DFT results

- Cu3Ag [Cmmm]: r²SCAN small-sphere absorption in water over the 400–700 nm range 31 μm²/μm³, small-sphere absorption in water over the 700–1350 nm range 0.75 μm²/μm³
- CoRu4Ir [Amm2]: r²SCAN closest Co–Ru contact distance 2.59 Å, Ru–Ru nearest-neighbor distance 2.59 Å, closest Ru–Ir contact distance 2.63 Å
- TlEuS2 [R-3m], neutral V_Eu, Eu-rich: r2SCAN+rVV10 E_form 6.94 eV
- Y2Be2SiO7 [P21]: an estimate of Ce³⁺'s light (r2SCAN+U ΔSCF and a learned potential's force constants) predicted full width at half maximum of each of the two Ce³⁺ emission sub-bands at 300 K 222 meV
- Ba6As2NBr3 [C2/m]: r2SCAN+rVV10 formation energy per atom -1.73 eV per atom
- SrLaMgNbO6 [I-4], conduction electrons: HSE06+SOC thermoelectric power at 900 K and a carrier density of 1e+18 cm⁻³ -827 μV K⁻¹, thermoelectric power at 900 K and a carrier density of 1e+19 cm⁻³ -628 μV K⁻¹, thermoelectric power at 900 K and a carrier density of 1e+20 cm⁻³ -430 μV K⁻¹, thermoelectric power at 900 K and a carrier density of 1e+21 cm⁻³ -234 μV K⁻¹
- Mg2MnI6 [P-31m]: r2SCAN+U+rVV10 shifted to the HSE06 gap direct absorption edge (α = 1 μm⁻¹) 4.25 eV, calculated absorption onset relative to the band gap 0.31 eV, direct absorption edge (α = 10 μm⁻¹) 4.68 eV, coefficient of direct absorption for 589 nm light 0.00 per μm, ideal solar cell efficiency for a 0.5 μm thick absorber with direct absorption only 0.0 %
- Ga3AlO6 [P-1]: r²SCAN frequency of the strongest IR mode 583 1/cm, IIR of the strongest band 1391 km/mol, sum of IR intensities 6774 km/mol, largest ωLO among the polar modes 816 1/cm
- La5Sn2Bi [I4/mcm]: r²SCAN density of states at the Fermi energy including spin-orbit interaction 0.65 per eV per atom
- LaSc(BO3)2 [P-1]: HSE calculated E_gap 6.74 eV
- PdSbSe4 [C2/m]: r2SCAN+rVV10 Pd-4d N(EF) per eV per Pd atom 0.58, Sb-5s N(EF) per eV per Sb atom 0.39, Sb-5p N(EF) per eV per Sb atom 0.088, Se-4p N(EF) per eV per Se atom 0.65
- Ta6CrPt [I4/mmm]: r²SCAN real permittivity ε′ at 633 nm -7.3, dielectric loss factor ε″ at 633 nm wavelength 24
- Y3RhSn3 [C2/m]: r²SCAN elastic tensor component C11 149 GPa, elastic tensor component C12 52.0 GPa, elastic tensor component C13 41.8 GPa, elastic tensor component C22 129 GPa, elastic tensor component C23 72.6 GPa, elastic tensor component C33 132 GPa
- Sc2V4Cu3C3 [C2/c]: r²SCAN D(EF) 0.76 per eV per atom
- Cs5H3F2 [C2/m]: GGA-PBEsol wavenumber of the lowest-lying optical phonon at the Brillouin zone centre (negative if imaginary) 35.72 1/cm, ε∞ (isotropic average) 2.923, isotropically averaged refractive index n(λ → ∞) 1.710
- Ag5ZnGa6 [C2/m]: r²SCAN ħω_p (intraband, unscreened) 8.23 eV, lowest bare plasma energy over all polarisations 6.98 eV, ħω of the lowest plasmon 11.51 eV, localised surface plasmon Q factor (−ε1/ε2) for 633 nm light 1.5, fraction of incident sunlight absorbed by an opaque specimen 16 %, luminous transmittance T_lum for a 10 nm thin film 19 %